First-principles data

B2 YIn | PBEsol | volume of the conventional unit cell (Z = 1) 50.86 Å³ | volume per atom 25.43 Å³
Hf1 Mo3 Nb1 (R3m, #160) | MACE-MPA-0 (machine-learned potential) | unit cell volume (hexagonal axes) 257.5 Å³ | number of formula units Z 3
strontium metatantalate (P4/mmm, #123) | PBE | cell volume V (Z = 1) 126.0 Å³
F6 Ga1 La1 (R-3, #148) | AM05 (remark: doubtful: the cell's symmetry or starting geometry may have kept it from a lower structure) | cell volume V (hexagonal axes) 448.6 Å³ | number of formula units Z 3
Br1 F3 K2 Pd1 (Amm2, #38) | WC | unit cell volume (Z = 2) 283.4 Å³
Lu1 Mn1 Si1 (Pnma, #62) | r2SCAN | cell volume 214.2 Å³ | number of formula units Z 4
Ge3 Ir1 La1 (I4mm, #107) | r2SCAN | volume of the conventional unit cell 200.0 Å³ | number of formula units Z 2 | volume per atom 20.00 Å³
Ir1 Sr1 Ti1 (P4/nmm, #129) | PBEsol | cell volume (Z = 2) 145.1 Å³ | volume per atom 24.18 Å³
Eu2 Mo2 Ni15 (R-3m, #166) | PBE+U | unit cell volume (hexagonal axes, 57 atoms) 761.5 Å³ | volume per atom 13.36 Å³
Sb4 Se3 Te1 Ti4 (C2, #5) | r2SCAN | unit cell volume 522.7 Å³ | number of formula units Z 2 | volume per atom 21.78 Å³
BaCrS2 (P4/nmm) | PBEsol | cell volume V (Z = 2) 184.6 Å³
Cr (Pm-3n) | r2SCAN | volume of the conventional unit cell (8 atoms) 91.69 Å³ | volume per atom 11.46 Å³